Computed values

crystal  method  remark  thermal conductivity (Allen-Feldman, 300 K) [W m⁻¹ K⁻¹]  thermal diffusivity at 300 K [mm²/s]
melt-quenched amorphous HfYAlON (24.6 at.% Hf, 12.3 at.% Y, 4.1 at.% Al, 29.5 at.% O and 29.5 at.% N)  r2SCAN+rVV10  a learned potential made the glass; this method failed its lab check; its conductivities tend to be low  0.774  0.332
melt-quenched amorphous SiYON (35 at.% Si, 3.9 at.% Y, 31.8 at.% O and 29.3 at.% N)  r2SCAN+rVV10  a learned potential made the glass; this method failed its lab check; its conductivities tend to be low  1.02  0.528
melt-quenched amorphous Se-Ge-As-P (16 at.% Ge, 9 at.% As and 7 at.% P, balance Se)  r2SCAN+rVV10  a learned potential made the glass; this method failed its lab check; its conductivities tend to be low  0.142  0.109
melt-quenched amorphous SiYAlON (30.4 at.% Si, 8.9 at.% Y, 3 at.% Al, 16.2 at.% O and 41.6 at.% N)  r2SCAN+rVV10  a learned potential made the glass; this method failed its lab check; its conductivities tend to be low  0.984  0.472
melt-quenched amorphous zinc aluminum tin oxide (Zn₀.₇₄Al₀.₁₈Sn₀.₀₈O₁.₁₇)  r2SCAN+rVV10  a learned potential made the glass; this method failed its lab check; its conductivities tend to be low  0.730  0.281
amorphous Ge18P7Te75  r2SCAN+rVV10  a learned potential made the glass; this method failed its lab check; its conductivities tend to be low  0.127  0.109
amorphous Zr57Ta43 oxide  r2SCAN+rVV10  a learned potential made the glass; this method failed its lab check; its conductivities tend to be low  0.861  0.356
melt-quenched amorphous Sb-Se-Ge-Te (26 at.% Se, 17 at.% Ge and 6 at.% Te, balance Sb)  r2SCAN+rVV10  a learned potential made the glass; this method failed its lab check; its conductivities tend to be low  0.171  0.129